First-principles data

In6As4SbP (space group Cm) was studied in PET-OMat-S (machine-learned potential), where its cell volume V (24 atoms) equals 724.2 Å³.

Within HSEsol, Rb4LiSn8TeI3Cl16 (space group P1) is found to have a cell volume V of 1095 Å³ and a number of formula units Z of 1.

ZrV2 (space group I4/mmm) was studied in PBEsol, where its cell volume V equals 96.09 Å³ and its number of atoms in the cell equals 6.

Within rSCAN, strontium monosulfide (space group R3m) is found to have a cell volume V (hexagonal axes) of 332.3 Å³ and a number of atoms in the cell of 12.

IF3 (space group P-1) was studied in r²SCAN+D3(BJ), where its cell volume V (Z = 2) equals 135.0 Å³.

strontium hafnium oxide (space group Pnma) was studied in HSE06, where its cell volume V (20 atoms) equals 273.0 Å³.

rock-salt NaBr (space group Fm-3m) was studied in LAK, where its cell volume V (8 atoms) equals 202.5 Å³ and its volume per atom equals 25.31 Å³.

Within r²SCAN+rVV10, PtICl (space group P-1) is found to have a cell volume V (Z = 6) of 515.5 Å³.

Within r2SCAN, LaThMg4 (space group F-43m) is found to have a cell volume V of 649.9 Å³ and a number of formula units Z of 4.

Cd8S7Se (space group P3m1) was studied in PET-OMAD-S (machine-learned potential), where its cell volume V equals 402.3 Å³ and its number of atoms in the cell equals 16.

Na3As-type trisodium phosphide was studied in SevenNet-l3i5 (machine-learned potential), where its cell volume V equals 187.8 Å³ and its number of formula units Z equals 2.

Within PET-OMat-S+D3(BJ) (machine-learned potential), WMoSe4 (space group P-6m2) is found to have a cell volume V of 119.3 Å³, a number of formula units Z of 1 and a volume per atom of 19.89 Å³.